r2SCAN gives Y5Pt2In4 (space group Pbam) a unit-cell volume (22 atoms) of 536.8 Å³.